Simulation summary

Within r²SCAN, the copper selenide Cu3Se8 (space group #148) is found to have an average partial charge on copper by Bader partitioning of 0.54 e and an average partial charge on selenium by Bader partitioning of -0.20 e.
Within r²SCAN+rVV10, C15H10N2OS (space group #2) is found to have a hull distance of 295 meV/atom, an E_coh of 5.29 eV atom⁻¹ and a ρ of 1.44 g/cm^3.
Within r²SCAN0, Ce3Ga3Ge2O10S3 (space group P-62c) is found to have a magnetic moment of 0.14 μB/atom.
Within GGA-PBEsol, Al2CaSeTe3 (space group #1) (remark: doubtful: the cells may differ in a second way, such as a distortion that only some of them made, so their differences needn't come from the stated change) is found to have a wavenumber of the lowest-lying optical phonon at the Brillouin zone centre (negative if imaginary) of 53.96 cm^-1.